First-principles data

[HSE06] Li6NiF8 in Fm-3m: largest sphere-integrated Ni moment magnitude = 1.73 μB
[HSE06] Ba₂AgNi₃F₁₂ in C2/m: largest sphere-integrated Ni moment magnitude = 1.75 μB, largest sphere-integrated Ag moment magnitude = 0.61 μB
[HSE06] 6H-CsNiF3 in P63/mmc: largest sphere-integrated Ni moment magnitude = 1.77 μB [measured: CsNiF3 (2H, P63/mmc): ordered moment 2.25 μB (for Ni, in the basal plane, 0 K, neutron diffraction)]
[HSE06] Ti₂SbSe₂ in R3̄m: largest sphere-integrated Ti moment magnitude = 0.56 μB
[HSE06] CrTaO₅ in Pnma: largest sphere-integrated Cr moment magnitude = 0.76 μB
[HSE06] NiPS in Pmn2₁: largest sphere-integrated Ni moment magnitude = 1.02 μB
[HSE06] KBa2F6 in Immm: largest sphere-integrated F moment magnitude = 0.31 μB
[HSE06] Ni₂Se₃ in P3̄1c: largest sphere-integrated Ni moment magnitude = 1.23 μB, largest sphere-integrated Se moment magnitude = 0.14 μB
[HSE06] YbIn₂O(BO₃)₂ in C2: largest sphere-integrated Yb moment magnitude = 0.39 μB
[HSE06] Sr₂GaIrO₆ in P2₁/c: largest sphere-integrated Ir moment magnitude = 0.87 μB, largest sphere-integrated O moment magnitude = 0.18 μB
[HSE06] RaVSi₂O₇ in I4/mmm: largest sphere-integrated V moment magnitude = 0.69 μB
[HSE06] CuTi₂O₂(PO₄)₂ in P2₁/c: largest sphere-integrated Cu moment magnitude = 0.78 μB